CsHf4Ti2Si10Te2 [P-4m2] / r2SCAN+rVV10 / energy of formation: -0.68 eV per atom
La4PSeS2 [P2/m] / r2SCAN+rVV10 / energy of formation: -2.29 eV per atom
MgSc3O [Cmmm] / optB86b-vdW (remark: doubtful: it includes the strain energy of another functional's geometry) / energy of formation: -1.33 eV per atom
Cs2HgPb [Cmcm] / HSEsol / energy of formation: -0.27 eV per atom
Hf4RhZn [P4/mmm] / TPSS / energy of formation: -0.41 eV per atom
Ir [Pm-3n] / r2SCAN meta-GGA / energy of formation: 0.55 eV per atom
MoCd7As16 [I222] / r2SCAN meta-GGA / energy of formation: -0.04 eV per atom
WNi3 [P21/m] / DFT (PBEsol) / energy of formation: -0.12 eV per atom
PuNiC2 [Amm2] / r2SCAN meta-GGA / energy of formation: -0.23 eV per atom
V12Fe3Ni [Pmmm] / r2SCAN meta-GGA / energy of formation: -0.10 eV per atom
ZnBrCl [I212121] / r2SCAN meta-GGA / energy of formation: -1.21 eV per atom
Y3MgAg3In2 [Amm2] / r2SCAN meta-GGA / energy of formation: -0.44 eV per atom